At the r2SCAN+rVV10 level, C₁₂H₁₄AgF₆N₆Sb in C2/c, no. 15 shows a unit cell volume (160 atoms) of 1542 Å³ and a volume per atom of 9.640 Å³.

According to r2SCAN meta-GGA, BaBeUN₃ in P2₁/m, no. 11 has a unit cell volume (12 atoms) of 188.3 Å³.

At the OFR2 level, β-Na₂S₂ shows a unit cell volume of 170.8 Å³ and a number of atoms in the cell of 8.

At the r2SCAN meta-GGA level, Al₂Cu in I4₁/amd, no. 141 shows a unit cell volume (12 atoms) of 177.3 Å³.

According to r2SCAN+U, Na₃NiF₆ in P2₁/c, no. 14 has a unit cell volume of 240.6 Å³ and a number of formula units Z of 2.

At the HSE03 level, MoPdSi in Pnma, no. 62 shows a unit cell volume of 169.3 Å³, a number of formula units Z of 4 and a volume per atom of 14.11 Å³.

At the PET-MAD-S 1.6 (machine-learned potential) level, CaIn₂SiGe in C2/m, no. 12 shows a unit cell volume (Z = 4) of 497.9 Å³ and a volume per atom of 24.90 Å³.

At the DFT (PBEsol) level, YGaN₂ in P3m1, no. 156 shows a unit cell volume (8 atoms) of 116.3 Å³ and a volume per atom of 14.54 Å³.

According to r2SCAN+rVV10, Tl₂HgBe₂F₈ in R-3m, no. 166 has a unit cell volume (hexagonal axes) of 538.2 Å³, a number of atoms in the cell of 39 and a volume per atom of 13.80 Å³.

At the r2SCAN+U+rVV10 level, K₃CaMn₂Br₉ in P-3m1, no. 164 shows a unit cell volume (Z = 1) of 473.2 Å³ and a volume per atom of 31.55 Å³.

According to HSE06 hybrid DFT, Lu₂Zn₃Si in Fmmm, no. 69 has a unit cell volume of 901.1 Å³ and a number of formula units Z of 8.

According to r2SCAN+SOC, LaMo₂Si₂C in P4/mmm, no. 123 has a unit cell volume (Z = 1) of 98.30 Å³.

At the vdW-DF2 level, K2MgPbTe4 in I-42m shows a unit cell volume of 612.1 Å³ and a number of formula units Z of 2.

At the SG4 level, Ba₄SbTe₂Cl in I4/mmm, no. 139 shows a unit cell volume (Z = 2) of 645.9 Å³.

According to DFT-LDA, InSe in I4/mmm, no. 139 has a unit cell volume of 187.6 Å³ and a number of atoms in the cell of 8.

According to rev-vdW-DF2, ScPS₄ in P-1, no. 2 has a unit cell volume of 259.8 Å³ and a number of formula units Z of 2.

At the HSE06 hybrid DFT level, NaSe in P63/mmc shows a unit cell volume of 203.9 Å³ and a number of atoms in the cell of 8.

At the r2SCAN meta-GGA level, Li3BN2 in P42/mnm shows a unit cell volume (Z = 2) of 111.2 Å³.

According to SevenNet-0 (machine-learned potential), NaAuO₂ in Cmcm, no. 63 has a unit cell volume (Z = 4) of 253.9 Å³.

According to r2SCAN meta-GGA, BaAu₂ in P6/mmm, no. 191 has a unit cell volume of 85.11 Å³ and a number of formula units Z of 1.

According to DFT (PBE), LaCo₂B in P6₂22, no. 180 has a unit cell volume of 170.9 Å³, a number of formula units Z of 3 and a volume per atom of 14.24 Å³.

At the PET-OMAD-S (machine-learned potential) level, BaCd in Pm-3m, no. 221 shows a unit cell volume of 71.57 Å³ and a number of atoms in the cell of 2.

According to revTPSS, L12 LaPd₃ has a unit cell volume (Z = 1) of 71.88 Å³ and a volume per atom of 17.97 Å³.

According to optPBE-vdW, Au in R-3m, no. 166 has a unit cell volume (hexagonal axes, 9 atoms) of 164.8 Å³ and a volume per atom of 18.31 Å³.

At the DFT (PBEsol) level, Rb₂CoSe₂ in Ibam, no. 72 (remark: not the ground state) shows a unit cell volume (Z = 4) of 599.7 Å³.

At the PET-OMat-S (machine-learned potential) level, PtSn4 in Ccce shows a unit cell volume (Z = 4) of 496.7 Å³ and a volume per atom of 24.84 Å³.

According to EAM (force field), NiCu₃ in P-6m2, no. 187 has a unit cell volume (4 atoms) of 47.09 Å³.

According to DFT (PBEsol), HfCo6Ga5 in Cmmm has a unit cell volume (24 atoms) of 289.2 Å³ and a volume per atom of 12.05 Å³.

According to r2SCAN meta-GGA, In₂ScAgPd₂ in I4mm, no. 107 has a unit cell volume (24 atoms) of 441.3 Å³.

According to DFT (PBEsol), In₅GaN₆ in P2/m, no. 10 has a unit cell volume of 144.6 Å³, a number of atoms in the cell of 12 and a volume per atom of 12.05 Å³.

At the MACE-MPA-0 (machine-learned potential) level, KSc₂NbO₆ in R3, no. 146 shows a unit cell volume (hexagonal axes) of 397.7 Å³ and a number of formula units Z of 3.

At the DFT (PBEsol) level, AgCu₂GaS₄ in Pmn2₁, no. 31 shows a unit cell volume of 300.1 Å³, a number of atoms in the cell of 16 and a volume per atom of 18.76 Å³.